Calculated properties

GdF3 (P63/mmc); hybrid DFT (HSE06); highest spin moment of any atom: 6.845 μB